DFT results

1. C2H9CoNO7P2 (P-1): r2SCAN+U+rVV10 shifted to the HSE06 gap direct absorption onset at α = 1 μm⁻¹ 5.00 eV, theoretical energy difference ΔE (absorption onset minus band gap) 0.02 eV, direct absorption onset at α = 10 μm⁻¹ 7.57 eV, optical absorption coefficient for vertical transitions at a wavelength of 589 nm 0.00 per μm, theoretical maximum power conversion efficiency of a 0.5 μm thick solar cell from direct absorption 0.0 %
2. FO4PSn (Pnma): r2SCAN shifted to the HSE06 gap direct absorption onset at α = 1 μm⁻¹ 5.87 eV, theoretical energy difference ΔE (absorption onset minus band gap) 0.90 eV, direct absorption onset at α = 10 μm⁻¹ 6.73 eV, optical absorption coefficient for vertical transitions at a wavelength of 589 nm 0.00 per μm, theoretical maximum power conversion efficiency of a 0.5 μm thick solar cell from direct absorption 0.0 %
3. Cl7Na3Pa (Cm): r2SCAN+rVV10 shifted to the HSE06 gap direct absorption onset at α = 1 μm⁻¹ 4.91 eV, theoretical energy difference ΔE (absorption onset minus band gap) 1.63 eV, direct absorption onset at α = 10 μm⁻¹ 5.04 eV, optical absorption coefficient for vertical transitions at a wavelength of 589 nm 0.00 per μm, theoretical maximum power conversion efficiency of a 0.5 μm thick solar cell from direct absorption 0.4 %
4. C7H5BF2O3 (P21/c): r2SCAN+rVV10 shifted to the HSE06 gap direct absorption onset at α = 1 μm⁻¹ 3.55 eV, theoretical energy difference ΔE (absorption onset minus band gap) 0.15 eV, direct absorption onset at α = 10 μm⁻¹ 3.61 eV, optical absorption coefficient for vertical transitions at a wavelength of 589 nm 0.00 per μm, theoretical maximum power conversion efficiency of a 0.5 μm thick solar cell from direct absorption 1.0 %
5. C3H10N2TeZn (Pbcm): r2SCAN+rVV10 shifted to the HSE06 gap direct absorption onset at α = 1 μm⁻¹ 4.35 eV, theoretical energy difference ΔE (absorption onset minus band gap) 0.08 eV, direct absorption onset at α = 10 μm⁻¹ 4.81 eV, optical absorption coefficient for vertical transitions at a wavelength of 589 nm 0.00 per μm, theoretical maximum power conversion efficiency of a 0.5 μm thick solar cell from direct absorption 0.0 %
6. Rb3HCl2 (P-3m1): r2SCAN+rVV10 shifted to the HSE06 gap direct absorption onset at α = 1 μm⁻¹ 4.96 eV, theoretical energy difference ΔE (absorption onset minus band gap) 0.52 eV, direct absorption onset at α = 10 μm⁻¹ 5.18 eV, optical absorption coefficient for vertical transitions at a wavelength of 589 nm 0.00 per μm, theoretical maximum power conversion efficiency of a 0.5 μm thick solar cell from direct absorption 0.0 %
7. AgCO2 (P21/c): r2SCAN shifted to the HSE06 gap direct absorption onset at α = 1 μm⁻¹ 4.09 eV, theoretical energy difference ΔE (absorption onset minus band gap) 0.07 eV, direct absorption onset at α = 10 μm⁻¹ 4.46 eV, optical absorption coefficient for vertical transitions at a wavelength of 589 nm 0.00 per μm, theoretical maximum power conversion efficiency of a 0.5 μm thick solar cell from direct absorption 0.0 %
8. Ca2HoO6U (R3): r2SCAN+U shifted to the HSE06 gap (remark: 4f levels left out) direct absorption onset at α = 1 μm⁻¹ 4.29 eV, theoretical energy difference ΔE (absorption onset minus band gap) 0.23 eV, direct absorption onset at α = 10 μm⁻¹ 5.70 eV, optical absorption coefficient for vertical transitions at a wavelength of 589 nm 0.00 per μm, theoretical maximum power conversion efficiency of a 0.5 μm thick solar cell from direct absorption 0.0 %